Calculated properties

crystal & space group & method & remark & result \\
\hline
TiNbRh6In4 & Cmmm, #65 & optB88-vdW & doubtful: it includes the strain energy of another functional's geometry & enthalpy of formation -0.43 eV atom⁻¹ \\
MgV2O2F6 & C2, #5 & HSE06 & doubtful & theoretical width of the largest electronic gap close to E_F 3.127 eV \\
Cs3NaW2O8 & P-3m1 & r2SCAN & - & energy spacing of the two uppermost valence bands 0.00 eV \\
Na2Mg6(CO3)7 & P-3c1, #165 & r2SCAN & - & density 2.96 g/cm³; E_compound − E_competing phases 10 meV/atom; cohesion energy 5.63 eV atom⁻¹ \\
In0.1875Al0.8125As0.0625P0.9375/In0.125Ga0.875As0.375P0.625 on GaAs0.375P0.625(001) & - & HSE06+SOC & - & conduction band step from In0.1875Al0.8125As0.0625P0.9375 to In0.125Ga0.875As0.375P0.625 0.455 eV; valence band step from In0.125Ga0.875As0.375P0.625 to In0.1875Al0.8125As0.0625P0.9375 -0.654 eV; theoretical band gap of In0.1875Al0.8125As0.0625P0.9375 2.143 eV; theoretical band gap of In0.125Ga0.875As0.375P0.625 1.943 eV \\
GdNbSiN4 & Pnma, #62 & r2SCAN & - & theoretical band gap 1.14 eV \\
Ag(001) on Al-ended Ti3AlC2(0001) (312 MAX structure) & - & r²SCAN+rVV10 & - & work of separation (WoS) 2.25 J/m2; work of adhesion W_ad (at most 2γ_metal) 2.25 J/m2; equilibrium contact angle 43 °; interface distance d_int 2.01 angstrom \\
Ba5Bi2O2 & P4/mmm, #123 & r²SCAN+rVV10 & - & net magnetic moment μ 0.00 μ_B/atom \\